{"formula": "ZnGa3ON3", "sg": "P1", "case": "O antisite on the N site, site 1a at 0.15 0.33 0.44", "xc": "r2SCAN with HSE06 band edges", "(+1/0) thermodynamic transition level below the conduction band edge [eV]": 0.03}
{"formula": "Sr2CuGaO3S", "sg": "P4/nmm", "xc": "DFT-r2SCAN", "frequency of the strongest IR mode [cm⁻¹]": 313, "intensity of the strongest IR band [km/mol]": 1302, "infrared intensity sum [km/mol]": 4659, "highest infrared-active longitudinal optical mode frequency [cm⁻¹]": 687}
{"formula": "SrAl2SiO3N2", "sg": "P212121", "xc": "DFT-r2SCAN", "hole effective mass along a [mₑ]": 3.0, "b-axis hole effective mass [mₑ]": 7.6, "c-axis hole effective mass [mₑ]": 43}
{"formula": "YSc4Ag5", "sg": "P4/mmm", "xc": "DFT-r2SCAN", "C11 [GPa]": 115, "C12 [GPa]": 70.1, "C13 [GPa]": 69.0, "C33 [GPa]": 120, "C44 [GPa]": 42.1, "C66 [GPa]": 44.2}
{"formula": "Ti2MoAu", "sg": "P4/mmm", "xc": "PET-OMAD-S (machine-learned potential)", "remark": "without LO-TO splitting", "highest optical phonon frequency at Γ [cm⁻¹]": 303}
{"formula": "K2NaSbS2Se2", "sg": "Fmm2", "xc": "PET-OMAD-S+D3(BJ) (machine-learned potential)", "θ_D from elastic constants [K]": 207.2}
{"formula": "ScZr2Au3Al3", "sg": "Amm2", "case": "+1% biaxial strain in the (001) plane", "xc": "DFT-r2SCAN", "density of electronic states g(E) within roughly 0.2 eV on either side of the Fermi level [states/eV per atom]": 0.391, "E_strained − E_unstrained [meV/atom]": 2.549, "direction-averaged in-plane stress σ_ip (positive for tension) [GPa]": 2.103}
{"formula": "TiTa3N6", "sg": "Cm", "xc": "DFT-r2SCAN", "magnetic moment [μB/atom]": 0.0}
{"formula": "MgFe2Ir4Al", "sg": "P4/mmm", "case": "double counting: fixed, kelvin: 600", "xc": "r2SCAN+DMFT at 600 K with a fixed double counting", "proportion of states on the magnetic ions at the poorer edge of the DMFT band gap, defined as 0 if the gap is absent or set by a broad band [%]": 0.00}
{"formula": "KLiNpF6", "sg": "P-31c", "xc": "DFT-r2SCAN", "separation of the two highest valence bands in the VBM spin channel [eV]": 0.00}
{"formula": "SrCdZn2Si2", "sg": "P-3m1", "xc": "BEEF-vdW", "calculated VBM–CBM gap [eV]": 0.0}
{"formula": "V2Au", "sg": "C2/m", "case": "-0.8% uniaxial strain along [001]", "xc": "DFT-HSE06", "volume per atom [Å³/atom]": 14}
{"formula": "Sc4HfN5", "sg": "Immm", "case": "(010) slab, 4.5 Å film", "xc": "GAM", "remark": "doubtful: it includes the strain energy of another functional's geometry", "surface energy γ [J/m2]": 1.1}
{"formula": "YAgSnTe3", "sg": "P21/m", "case": "neutral Y antisite on the Ag site, 24-atom cell, from the pure elements", "xc": "DFT-r2SCAN", "formation energy E_f [eV]": -1.2}
{"formula": "Y3Co2Sn3", "sg": "Cmcm", "xc": "DFT-r2SCAN", "Y 4d PDOS at E_F (states/eV/Y atom)": 0.45, "Co 3d PDOS at E_F (states/eV/Co atom)": 0.82, "Sn 5s PDOS at E_F (states/eV/Sn atom)": 0.015, "Sn 5p PDOS at E_F (states/eV/Sn atom)": 0.24}
{"formula": "YZr2F11", "sg": "Ibam", "xc": "DFT-r2SCAN", "⟨q_Bader⟩(Y) [e]": 2.47, "⟨q_Bader⟩(Zr) [e]": 2.93, "⟨q_Bader⟩(F) [e]": -0.76}